Calculated properties

film of Li on Ge(110) by DFT-r2SCAN => interface energy -1.75 J/m²
ThMn12-type titanium dodecaberyllide by revPBE => isotropic shear modulus 130 GPa, isotropic Young's modulus 288 GPa, isotropic Poisson's ratio 0.106, elastic constant C11 341 GPa, elastic constant C12 -1.3 GPa, elastic constant C13 34.1 GPa; vs experiment: shear modulus 127 GPa (ceramic, ultrasonic velocity), Young's modulus 282 GPa (D2b), Poisson's ratio 0.099 (D2b)
L21 TiMnRh<sub>2</sub> by DFT-r2SCAN => permittivity at 633 nm (ε1) 6.6, permittivity at 633 nm (ε2) 25
tetragonal La<sub>2</sub>Ag<sub>4</sub>Zn<sub>3</sub>Al in P-4m2, No. 115 by DFT-r2SCAN => unscreened plasma energy of free electrons 4.09 eV, least unscreened plasma energy over polarisations 3.19 eV, lowest plasmon 11.24 eV, plasmonic quality −ε1/ε2 at 633 nm 0.75, sunlight absorbed by an opaque piece 30 %, daylight through a 10 nm film 33 %
Im-3m Ra(100) on Pca21 ZrO2(100) by r2SCAN+rVV10 (remark: this method failed a lab check: work of separation) => work of separation 0.87 J/m²
rhombohedral Mg<sub>2</sub>MnCr<sub>3</sub>S<sub>8</sub> in R-3m, No. 166 by r2SCAN + SOC => spin magnetisation 0.57 T
tetragonal Zr<sub>3</sub>Ru<sub>2</sub>Cu in P4/mmm, No. 123 by DFT-r2SCAN (remark: metallic, and in good metals electrons carry most of the heat) => bulk over shear modulus 2.40, longitudinal sound speed 5.45 km/s, transverse sound speed 2.82 km/s, mean sound speed 3.16 km/s, Debye temperature 363 K, minimum lattice thermal conductivity 0.92 W/(m K)
D022 NbAl3 in I4/mmm, Na substituting for Al (site 2 of 2), 6.67% Na by DFT-PBEsol => density of states within about 0.4 eV of the Fermi level 0.369 states/eV per atom
interfacial Cl interstitial, NiGe(001) on Ge(001), sheet concentration of 1.03×10¹⁴ atoms/cm² by DFT-HSE06 (remark: another sort of site lies lower; the Fermi level reaches a band edge; a coarse k-mesh; an idealized interface; the same calculation in r2SCAN failed its lab check) => shift of the electron barrier (doped less clean) 0.02 eV
NaAg(BF4)2 in R-3 by DFT-r2SCAN => nearest neighbours (B–F) 1.40 Å, nearest neighbours (Na–F) 2.40 Å, nearest neighbours (Ag–F) 2.63 Å
triclinic C<sub>26</sub>H<sub>24</sub>CoN<sub>10</sub>O<sub>4</sub>S<sub>4</sub> in P-1, No. 2 by r2SCAN+rVV10 => site moments (Co) 2.58 μB
monoclinic Cs<sub>4</sub>NpBr<sub>7</sub> in C2/m, No. 12 by r2SCAN+rVV10 shifted to the HSE06 gap => refractive index at 589 nm (at 47° from a) 1.68, refractive index at 589 nm (along b) 1.68, refractive index at 589 nm (at 13° from c) 1.70
CaCl2F2 in C2/m by r2SCAN+rVV10 => energy above hull 114 meV/atom, cohesive energy 3.86 eV/atom, density 2.59 g/cm³
monoclinic LaBi<sub>5</sub>O<sub>9</sub> in Cm, No. 8, p-type carriers by r2SCAN + SOC => Seebeck coefficient at 900 K (doping 1e+18 per cm³) 736 μV/K, Seebeck coefficient at 900 K (doping 1e+19 per cm³) 540 μV/K, Seebeck coefficient at 900 K (doping 1e+20 per cm³) 340 μV/K, Seebeck coefficient at 900 K (doping 1e+21 per cm³) 132 μV/K
monoclinic LaNiAl in C2/m, No. 12, +1.12% shear deformation between [010] and [100] by HISS+SOC => density of states within about 0.2 eV of the Fermi level 0.358 states/eV per atom, energy relative to the unstrained cell 0.446 meV/atom, shear stress 0.617 GPa
triclinic Cu<sub>2</sub>CoMn<sub>3</sub>(PO<sub>4</sub>)<sub>6</sub> in P1, No. 1 by r2SCAN+U => bulk over shear modulus 2.74, longitudinal sound speed 7.49 km/s, transverse sound speed 3.71 km/s, mean sound speed 4.16 km/s, Debye temperature 547 K, minimum lattice thermal conductivity 1.6 W/(m K)
NpB12H12 in P1 by r2SCAN shifted to the HSE06 gap => refractive index at 589 nm (at 45° from a) 2.04, refractive index at 589 nm (at 41° from c) 2.13, refractive index at 589 nm (at 11° from b) 2.22
Zr2TaSiC4 in P3m1, +3% biaxial strain in the (11-20) plane by DFT-PBEsol => lowest optical phonon at the zone centre (negative if imaginary) 48.82 cm⁻¹
Ba3CaSi2 in Ibam, at 600 K by DFT-r2SCAN => lattice thermal conductivity (a) 0.45 W/(m K), lattice thermal conductivity (b) 0.55 W/(m K), lattice thermal conductivity (c) 0.74 W/(m K)
monoclinic Y<sub>4</sub>FeSb in C2/c, No. 15 by DFT-r2SCAN => magnetic moment 0.0 μB per atom
LaAg3 in P63/mmc by DFT-r2SCAN => nearest neighbours (Ag–Ag) 2.88 Å, nearest neighbours (La–Ag) 3.26 Å
monoclinic SrCu<sub>2</sub>F<sub>6</sub> in C2/m, No. 12 by DFT-r2SCAN => elastic constant (C46) -9.8 GPa
rhombohedral La<sub>2</sub>Ir<sub>3</sub>Ge in R-3m, No. 166 by DFT-r2SCAN => absorption of a small sphere in water (400 to 700 nm) 14 μm²/μm³, absorption of a small sphere in water (700 to 1350 nm) 4.3 μm²/μm³
SrFeCmO4 in I4mm by r2SCAN+U => energy above hull 28 meV/atom, density 8.18 g/cm³, net moment 0.00 μB per formula unit, formation energy with spin-orbit coupling -2.796 eV/atom